crystal & symmetry & case & method & result \\
\hline
Nb$_{4}$WCr$_{3}$N$_{4}$ & Amm2 & -0.5% uniaxial strain along [100] & PBEsol+DMFT & electronic specific-heat coefficient γ 11.02 mJ/(mol K²) \\
Mg$_{3}$TiZn$_{8}$ & P3m1 & - & DFT-r2SCAN & E$_{hull}$ 32 meV per atom; cohesive energy (E$_{coh}$) 1.96 eV/atom; total DOS at the Fermi energy 0.35 per eV per atom; Sommerfeld parameter γ from the bare DOS at E$_{F}$ 9.8 mJ/(mol K²); ρ$_{calc}$ 5.67 g/cm3 \\